[PBE] PrB2O4Br [P-1]: unit cell volume = 228.2 Å³, number of atoms in the cell = 16, volume per atom = 14.26 Å³
[r2SCAN] ZnSiN2 [R-3m]: unit cell volume (hexagonal axes) = 102.8 Å³, number of atoms in the cell = 12
[PBEsol] A15 Nb3Ga [Pm-3n]: cell volume = 134.0 Å³, number of atoms in the cell = 8, volume per atom = 16.76 Å³
[PBEsol] InSmBa2Te5 [Cmc21]: unit cell volume (36 atoms) = 1271 Å³